Computed values

optB88-vdW predicts that VMnIn in I4mm has a cell volume of 89.26 Å³ and a number of formula units Z of 2.